First-principles data

Mo3WSe8 (space group P-6m2); GFN1-xTB (tight binding) (remark: doubtful: it relaxed to a cell whose proportions differ from the given one's by over 8%); unit cell volume: 237.0 Å³; number of formula units Z: 1
KBH4 (space group P42/nmc); r²SCANh; cell volume (Z = 2): 143.2 Å³
Ga2Al2In3N2As5 (space group Cm); r²SCAN+D3(BJ)-ATM; unit cell volume: 580.3 Å³; number of formula units Z: 2; volume per atom: 20.72 Å³
Pt2PdRh3O6 (space group C2/m); MACE-MPA-0 (machine-learned potential); unit cell volume: 298.8 Å³; number of atoms in the cell: 24
PdNi (space group R-3m); MEAM (force field); volume of the conventional unit cell (hexagonal axes, 12 atoms): 157.0 Å³
InCo5S8 (space group C2/m); MACE-MPA-0 (machine-learned potential); conventional cell volume: 439.4 Å³; number of atoms in the cell: 28
NiCoFe14 (space group I4/mmm); EAM (force field); cell volume (Z = 2): 373.8 Å³
Si2CGe (space group Pm); rev-vdW-DF2; volume of the conventional unit cell (Z = 2): 131.6 Å³
Cu2MgGeSe3Te (space group Cm); SevenNet-l3i5 (machine-learned potential); cell volume: 395.4 Å³; number of formula units Z: 2; volume per atom: 24.71 Å³
GaY2As (space group Cmcm); r2SCAN; unit cell volume: 392.5 Å³; number of formula units Z: 4
AgAs2O6 (space group C2/c); r2SCAN; unit cell volume (36 atoms): 510.8 Å³
AlZnCu2 (space group P4/mmm); r2SCAN; cell volume (4 atoms): 50.48 Å³; volume per atom: 12.62 Å³
Cd3Se2Te (space group Imm2); PBEsol; volume of the unit cell (Z = 2): 362.1 Å³; volume per atom: 30.18 Å³
InPbTl3Te3 (space group Fmm2); r²SCAN+rVV10; volume of the conventional unit cell: 2048 Å³; number of atoms in the cell: 64
SnPb2Li4GeS4Se4 (space group P2); r2SCAN; unit cell volume: 372.9 Å³; number of formula units Z: 1
MoAl (space group Cmmm); MACE-MPA-0 (machine-learned potential); conventional cell volume: 61.14 Å³; number of formula units Z: 2; volume per atom: 15.29 Å³
ordered Cd0.5Zn0.5S (space group P3m1); Stillinger-Weber (force field); conventional cell volume (4 atoms): 88.62 Å³; volume per atom: 22.16 Å³
NbHfO4 (space group I-4m2); r2SCAN; unit cell volume (Z = 2): 163.5 Å³
Y2ScInAlN5 (space group Imm2); PBEsol; conventional cell volume: 245.8 Å³; number of atoms in the cell: 20; volume per atom: 12.29 Å³
NiCaC (space group P4_2/mmc); PBEsol; cell volume (6 atoms): 92.31 Å³
Ti2PdNi3Al2 (space group P-4m2); r2SCAN; unit cell volume: 105.2 Å³; number of formula units Z: 1
In5As2Sb3 (space group Imm2); r2SCAN; cell volume: 648.1 Å³; number of formula units Z: 2; volume per atom: 32.41 Å³
PrBi8Fe7(BO3)16 (space group R-3); r²SCAN+U; volume of the conventional unit cell (hexagonal axes, 240 atoms): 2671 Å³; volume per atom: 11.13 Å³
Al2ScYN4 (space group P4mm); PET-OMat-S+D3(BJ) (machine-learned potential); conventional cell volume: 87.26 Å³; number of atoms in the cell: 8
Ga2AsSb (space group P4/nmm); r2SCAN; unit cell volume: 175.1 Å³; number of formula units Z: 2
SnAl2SrBa2Se9 (space group P-3m1); r2SCAN; unit-cell volume: 400.6 Å³; number of atoms in the cell: 15
ZnNi2ScY (space group Imm2); r2SCAN; cell volume V (10 atoms): 169.7 Å³; volume per atom: 16.97 Å³
V3Hf3C2N4 (space group P3m1); PBEsol; conventional cell volume (Z = 1): 121.7 Å³
ZnHg3S2Te2 (space group Pmm2); OFR2; cell volume V: 225.8 Å³; number of formula units Z: 1
NaPbBiTe3 (space group Cm); r²SCAN+rVV10; cell volume V: 395.9 Å³; number of atoms in the cell: 12
Fe9LaSi4 (space group I4/mcm); PBE; conventional cell volume: 711.2 Å³; number of formula units Z: 4; volume per atom: 12.70 Å³
Sn2Si4C5Ge (space group Pm); PBEsol; cell volume: 158.5 Å³; number of formula units Z: 1